{"compound": "orthorhombic Cu3SiS4", "space_group": "#31", "method": "r2SCAN", "energy above hull [meV/atom]": 0.0, "cohesive energy [eV/atom]": 4.05, "states at Fermi level [per eV per atom]": 0.63, "unenhanced Sommerfeld coefficient [mJ/(mol K²)]": 11.84, "density [g/cm³]": 4.14}